Computed values

| Formula | Symmetry | Method | Result |
|---|---|---|---|
| CrNb<sub>4</sub>Ru<sub>3</sub> | #123 | r2SCAN | unit cell volume 123.9 Å³; number of atoms in the cell 8; volume per atom 15.49 Å³ |
| Co<sub>4</sub>CuTi<sub>3</sub> | #166 | r2SCAN | unit cell volume (hexagonal axes, Z = 3) 300.0 Å³ |
| F<sub>6</sub>GeNi | #148 | r²SCAN+U | unit cell volume (hexagonal axes, 24 atoms) 276.0 Å³ |
| Al<sub>2</sub>LiN<sub>4</sub>P | #121 | r2SCAN | unit cell volume 157.1 Å³; number of atoms in the cell 16 |
| HfN | #187 | PET-OMAD-S (machine-learned potential) | unit cell volume 23.36 Å³; number of formula units Z 1 |
| Ag<sub>2</sub>Ba<sub>2</sub>CoO<sub>2</sub>Se<sub>2</sub> | #139 | PBEsol | unit cell volume (Z = 2) 342.1 Å³; volume per atom 19.01 Å³ |
| AlN | - | PET-MAD-S 1.6 (machine-learned potential) | unit cell volume 41.62 Å³; number of atoms in the cell 4 |
| TaW<sub>2</sub> | #164 | r2SCAN | unit cell volume 49.38 Å³; number of atoms in the cell 3; volume per atom 16.46 Å³ |
| NaNbO2 | P-6m2 | r²SCAN+rVV10 | unit cell volume (4 atoms) 43.40 Å³ |
| AlCuS<sub>2</sub> | #156 | HSEsol | unit cell volume 73.26 Å³; number of formula units Z 1 |
| Te<sub>2</sub>Ti | #194 | vdW-DF3-opt2 | unit cell volume 159.1 Å³; number of atoms in the cell 6 |
| KAgAlF6 | C2 | HSE06 | unit cell volume (Z = 2) 291.3 Å³ |
| BaP<sub>4</sub>Ru<sub>4</sub>Sr | #65 | MACE-MPA-0 (machine-learned potential) | unit cell volume 388.9 Å³; number of formula units Z 2 |
| InIr<sub>4</sub>TlU<sub>4</sub> | #83 | PBEsol | unit cell volume (Z = 1) 200.9 Å³ |
| ordered Hg<sub>0.75</sub>Zn<sub>0.25</sub> | #176 | r2SCAN | unit cell volume (8 atoms) 183.3 Å³ |
| Mg2Hg2ZnTe5 | I-4m2 | SevenNet-l3i5 (machine-learned potential) | unit cell volume 691.5 Å³; number of formula units Z 2 |
| GeSiTi<sub>2</sub>Zr<sub>2</sub> | #99 | MACE-MPA-0 (machine-learned potential) | unit cell volume 108.6 Å³; number of formula units Z 1 |
| GeSc<sub>4</sub>SiZn<sub>6</sub> | #42 | LDA | unit cell volume 767.1 Å³; number of formula units Z 4 |
| CoGe<sub>2</sub>Nd<sub>3</sub> | #62 | r2SCAN | unit cell volume 591.4 Å³; number of atoms in the cell 24; volume per atom 24.64 Å³ |
| In2SbAs | F-43m | PBEsol | unit cell volume (64 atoms) 1992 Å³; volume per atom 31.12 Å³ |
| Cs<sub>3</sub>O<sub>4</sub>V | #217 | r2SCAN | unit cell volume 386.6 Å³; number of formula units Z 2 |
| BiGe<sub>2</sub>Sb<sub>3</sub>Te<sub>8</sub> | #21 | MACE-MPA-0 (machine-learned potential) | unit cell volume (28 atoms) 914.2 Å³ |
| Ti3CrRu4 | P4/mmm | PBEsol | unit cell volume (8 atoms) 110.5 Å³ |
| TaNbRu6 | Fm-3m | r2SCAN | unit cell volume 464.3 Å³; number of atoms in the cell 32 |
| Br<sub>2</sub>CsH | #140 | r²SCAN+rVV10 | unit cell volume (16 atoms) 534.1 Å³; volume per atom 33.38 Å³ |
| C<sub>2</sub>H<sub>6</sub>O<sub>6</sub> | #14 | r²SCAN+D3(BJ)-ATM | unit cell volume 225.9 Å³; number of atoms in the cell 28; volume per atom 8.067 Å³ |
| Na<sub>3</sub>Pb<sub>5</sub>Pd<sub>8</sub> | #221 | r²SCAN+rVV10 | unit cell volume 296.6 Å³; number of atoms in the cell 16; volume per atom 18.54 Å³ |
| ZrTeSe | P3m1 | r²SCAN+rVV10 | unit cell volume (3 atoms) 85.14 Å³ |
| Ba6As3O | Cmc21 | r²SCAN+rVV10 | unit cell volume 1525 Å³; number of formula units Z 4 |
| NiO<sub>5</sub>RbSm<sub>2</sub> | #62 | r²SCAN+U | unit cell volume (Z = 4) 514.4 Å³ |
| F<sub>5</sub>LuRa | #15 | r2SCAN | unit cell volume (Z = 4) 428.1 Å³ |
| Na2SrV4O12 | P4/nbm | PBE | unit cell volume (Z = 2) 585.9 Å³ |